First-principles data

Crystal	Space group	Functional	Interband imaginary permittivity ε″ at 0.5 eV	Interband imaginary permittivity ε″ at 0.75 eV	Interband imaginary permittivity ε″ at 1 eV	Interband imaginary permittivity ε″ at 1.25 eV	Interband imaginary permittivity ε″ at 1.5 eV	Interband imaginary permittivity ε″ at 2 eV
Ga₂ZnAgLa	#119	DFT-r2SCAN	31	26	22	18	16	17